Simulation summary

When Mn2V3O8 [C2/m] is calculated with r2SCAN+U, the m_e* (DOS) is 8.3 m₀, the effective density of states in the conduction band at 300 K is 6e+20 cm⁻³, the energy offset of the next same-spin conduction band is 0.22 eV, the effective mass of holes is 5.1 m₀, the valence-band density-of-states effective mass is 7.8 m₀ and the valence-band effective DOS at 300 K is 5.5e+20 cm⁻³.